Calculated properties

Crystal & Symmetry & Method & Vibrational Helmholtz free energy at 50 K [meV atom⁻¹] & Vibrational Helmholtz free energy at 100 K [meV atom⁻¹] & Vibrational Helmholtz free energy at 200 K [meV atom⁻¹] & Vibrational Helmholtz free energy at 298 K [meV atom⁻¹] & Vibrational Helmholtz free energy at 600 K [meV atom⁻¹] & Vibrational Helmholtz free energy at 1000 K [meV atom⁻¹] \\
\hline
C$_{6}$K$_{2}$N$_{6}$Pt & No. 162 & r²SCAN & 97 & 93 & 78 & 56 & -47 & -234 \\
ordered Sc$_{0.5}$Al$_{0.5}$N & No. 26 & r²SCAN & 83 & 83 & 78 & 67 & 2 & -139 \\
Au$_{2}$CaGe$_{2}$ & No. 139 & r²SCAN & 19 & 10 & -20 & -63 & -236 & -526 \\
O$_{2}$Te & No. 5 & r²SCAN & 61 & 58 & 45 & 23 & -80 & -271 \\
LiBr·H$_{2}$O & No. 63 & r²SCAN & 150 & 147 & 135 & 116 & 27 & -137 \\
HfMoP & P-62m & r²SCAN & 42 & 40 & 26 & 2 & -110 & -318 \\
half-Heusler IrSbTi & No. 216 & r²SCAN & 33 & 30 & 13 & -14 & -141 & -369 \\
AgPSr & No. 194 & r²SCAN & 26 & 21 & -3 & -37 & -186 & -443 \\
BaLa$_{2}$O$_{7}$W & No. 14 & r²SCAN & 56 & 54 & 41 & 20 & -81 & -273 \\
C54-Si$_{2}$Ti & - & r²SCAN & 52 & 51 & 43 & 26 & -65 & -244 \\
Sr2EuRuO6 & P21/c & r²SCAN & 54 & 52 & 40 & 19 & -82 & -274 \\
alpha-KHF2 & I4/mcm & r²SCAN & 88 & 85 & 71 & 49 & -53 & -237 \\